First-principles data

Calculations on YCo2Ge (Cmcm, No. 63) with GGA-PBEsol yield a ΔH_f of -0.51 eV atom⁻¹.

With r²SCAN, we obtain for PtInSi (P4/nmm, No. 129) a mean Bader charge on platinum atoms of -1.78 e, a mean Bader charge on indium atoms of 0.57 e and a mean Bader charge on silicon atoms of 1.21 e.

Calculations on SrFe4O7 (P-31m, No. 162) with r²SCAN+U yield a net magnetic moment μ of 0.00 μB/atom.

Calculations on S vacancy in Ag2ZnIn2S5 (Cm) (site 2a at 0.71 0 0.47, in the growth that favours it most) with r²SCAN with HSE06 band edges yield an energy of defect formation with the Fermi level at the gap centre of 1.10 eV.

With r²SCAN, we obtain for Ca2Cd3O5 (C2/m) an atomic volume of 13.3 Å^3/atom.

Calculations on Ti4TaIn3 (I4/mmm, No. 139) with r²SCAN yield an absorption cross section per unit volume of a small sphere in water from 400 to 700 nm of 14 μm²/μm³ and an absorption cross section per unit volume of a small sphere in water from 700 to 1350 nm of 3.7 μm²/μm³.

With HSE06 + SOC, we obtain for the Cd0.9375Mg0.0625S0.5625Te0.4375/InAs heterojunction on a (110) InAs substrate a VBO (Cd0.9375Mg0.0625S0.5625Te0.4375 − InAs) of -0.544 eV, a calculated bandgap of Cd0.9375Mg0.0625S0.5625Te0.4375 of 1.407 eV and a calculated bandgap of InAs of 0.300 eV.

Calculations on arsenic trifluoride (AsF3) (Pna21, No. 33) with r²SCAN+rVV10 shifted to the HSE06 gap yield a photon energy at which the direct absorption coefficient reaches 1 μm⁻¹ of 6.87 eV, a calculated absorption onset energy minus bandgap of 0.15 eV, a photon energy at which the direct absorption coefficient reaches 10 μm⁻¹ of 7.23 eV, a direct-transition absorption coefficient α(589 nm) of 0.00 per μm and an ideal solar cell efficiency for a 0.5 μm thick absorber with direct absorption only of 0.0 %.

Calculations on Mg5Pd(110) (P4/mmm, No. 123) (9.1 Å slab) with HSE (remark: doubtful: it includes the strain energy of another functional's geometry) yield a specific surface energy of 0.84 J m⁻².

Calculations on Ba6GaSi2 (Immm, No. 71) with r²SCAN yield an average Bader volume of Ba of 37.8 Å³, an average Bader volume of Ga of 62.1 Å³ and an average Bader volume of Si of 39.6 Å³.

With r²SCAN, we obtain for MgPtO2 (Cmmm) a worst-axis resistivity scaling figure of merit ρ_0 × λ of 346 ×10⁻¹⁶ Ω m² and a transport spin polarization P_t of 2 %.

Calculations on cubic LaPd3 (111) on top of fcc Au (111) with r²SCAN+rVV10 yield a work of separation per unit area of 2.69 J m⁻², a shortest interatomic distance across the interface of 2.87 Å and an interfacial contact potential of -1.55 eV.

Calculations on a neutral Ta vacancy in TaWSi4 (C2/m, No. 12) (relative to the pure elements, supercell of 36 atoms) with r²SCAN yield an E_form of 4.50 eV.

Calculations on Pt3CuSn (C2/c, No. 15) with r²SCAN yield an interband imaginary permittivity ε″ at 3 eV of 11 and an interband imaginary permittivity ε″ at 5 eV of 7.0.

With r²SCAN, we obtain for FrIn5S8 (C2/m, No. 12) a francium electric field gradient (V_zz) of -16.0 ×10²¹ V/m² and an EFG asymmetry parameter η at the Fr site of 0.92.

Calculations on RbKSnO3 (C2/c, No. 15) with r²SCAN yield a conduction-band density-of-states effective mass of 0.44 m_e, an effective density of states at the conduction band edge at 300 K of 7.2e+18 cm^-3, an energy separation to the next conduction band of 2.89 eV, a m_h of 4.5 m_e, a density of states effective mass of holes of 9.0 m_e and an effective density of states for holes at T = 300 K of 6.8e+20 cm^-3.

Calculations on AgBiMo4O14 (I4, No. 79) with r²SCAN shifted to the HSE06 gap + SOC yield a photon energy at which the direct absorption coefficient reaches 1 μm⁻¹ of 4.03 eV, a calculated absorption onset energy minus bandgap of 0.35 eV, a photon energy at which the direct absorption coefficient reaches 10 μm⁻¹ of 4.60 eV, a direct-transition absorption coefficient α(589 nm) of 0.00 per μm and an ideal solar cell efficiency for a 0.5 μm thick absorber with direct absorption only of 0.1 %.

With HSE, we obtain for ScSbTe3 (Pnma, No. 62) a calculated E_g^dir of 1.18 eV, a calculated band gap with SOC of 0.95 eV and a calculated lowest direct energy gap with spin–orbit effects of 0.98 eV.

Calculations on Fe5GeB2 (I4/mcm, No. 140) (elements: metals) with r²SCAN yield a lowest antisite pair formation energy of 1.85 eV.

Calculations on a neutral Pt vacancy in mitrofanovite Pt3Te4 (R-3m) (site 6c at 0 0 0.15, Pt-rich) with r²SCAN+rVV10 yield an unrelaxed formation energy E_f of 2.41 eV and a variation of the total magnetic moment of 0.0 μ_B.

Calculations on AlV3O9 (C2/c, No. 15) with r²SCAN+U yield a calculated energy band gap of 2.79 eV.

Calculations on Ti3SIBr6 (P3m1, No. 156) with r²SCAN+U+rVV10 yield a net magnetization of 0.11 T.

With r²SCAN, we obtain for dolomite-type SrSn(BO3)2 a pressure coefficient dω/dp of the highest optical phonon of 5.9 cm-1/GPa, a mode Grüneisen parameter of the highest-frequency phonon of 0.52, a minimum Grüneisen coefficient of vibrational modes with wavenumbers of at least 50 cm-1 of -0.2 and a modulus of volume elasticity of 110 GPa.

Calculations on Hf2Ir3Pt3 (Pmmm, No. 47) with r²SCAN yield an atomic volume of 15.6 Å^3/atom.